Simulation summary

monoclinic Ba3Ag2Te4 (space group C2/m) by r²SCAN and r²SCAN+rVV10 -> largest ωLO among the polar modes 150 1/cm
perovskite TlCrO3 by r²SCAN+U and HSE06 -> largest ωLO among the polar modes 662 1/cm
monoclinic KSbB2O6 (space group Cc) by r²SCAN -> largest ωLO among the polar modes 1499 1/cm
monoclinic tin selenohypodiphosphate (space group P21/c) by r²SCAN and r²SCAN+rVV10 -> largest ωLO among the polar modes 459 1/cm
rhombohedral La2ZnRuO6 (space group R-3) by r²SCAN and HSE06 -> largest ωLO among the polar modes 685 1/cm
tetragonal BaAgSF (space group P4/nmm) by r²SCAN -> largest ωLO among the polar modes 353 1/cm
monoclinic Ca3OsO6 (space group P21/c) by PBEsol+U -> largest ωLO among the polar modes 683 1/cm
FeVSbO6 (space group P42nm) by r²SCAN+U and HSE06 -> largest ωLO among the polar modes 802 1/cm
triclinic BaCu(SeO4)2 (space group P-1) by r²SCAN and HSE06 -> largest ωLO among the polar modes 928 1/cm
monoclinic Ca2ZnIrO6 (space group C2/m) by r²SCAN and HSE06 -> largest ωLO among the polar modes 765 1/cm
Sr3B6O11F2 (space group P21) by r²SCAN -> largest ωLO among the polar modes 1446 1/cm
monoclinic Cu2ZnSiSe3S (space group Cm) by r²SCAN -> largest ωLO among the polar modes 475 1/cm
tetragonal BaNd2ZnO5 (space group I4/mcm) by r²SCAN -> largest ωLO among the polar modes 657 1/cm
monoclinic selenium disulfide (space group C2) by r²SCAN and r²SCAN+rVV10 -> largest ωLO among the polar modes 438 1/cm
tetragonal Cu2InBS4 (space group I-4) by r²SCAN -> largest ωLO among the polar modes 606 1/cm
orthorhombic AgGaTeSe (space group I212121) by r²SCAN and r²SCAN+rVV10 -> largest ωLO among the polar modes 248 1/cm